Calculated properties

Compound	Symmetry	System	Theory	Remark	Result
FePS	Pmn2_1, No. 31	-	DFT (r2SCAN)	-	Fe root mean square displacement (1D RMSD) at 0 K 0.035 Å; P root mean square displacement (1D RMSD) at 0 K 0.042 Å; S root mean square displacement (1D RMSD) at 0 K 0.041 Å
HfO2 glass	-	Fe on the Hf site (Fe_Hf), site-averaged	hybrid DFT (HSE06)	this method missed its lab check; a learned potential made the glass	E_vert(+1→0) referenced to the valence band maximum 3.40 eV; E_CBM − ε_vert(+1→0) 2.21 eV; E_vert(0→-1) referenced to the valence band maximum 2.84 eV; E_CBM − ε_vert(0→-1) 2.78 eV; E_vert(-1→0) referenced to the valence band maximum 0.16 eV; E_CBM − ε_vert(-1→0) 5.46 eV
Fe-B-W glass (26 at.% B and 5 at.% W, balance Fe)	-	-	DFT (r2SCAN)	a learned potential made the glass; this method failed its lab check	lattice thermal conductivity at 300 K 0.78 W/mK
Te-Ge-Se glass (22 at.% Ge and 20 at.% Se, balance Te)	-	-	DFT (r2SCAN)	a learned potential made the glass	ε(0) 18.447